[DFT (r2SCAN)] tetragonal Ru3GdNaSi3 (space group P4/nmm, tetragonal) (remark: the magnetic order is undecided): magnetic moment per formula unit = 7.07 μB
[DFT (r2SCAN)] orthorhombic Ti7B10C2 (space group Immm, orthorhombic): magnetic moment per formula unit = 0.00 μB
[r2SCAN+U] Cu2TiO4 (space group C2/m): magnetic moment per formula unit = 0.00 μB
[DFT (r2SCAN)] hexagonal Ti9Hf6KRbC12O6 (space group P-6c2, hexagonal): magnetic moment per formula unit = 0.00 μB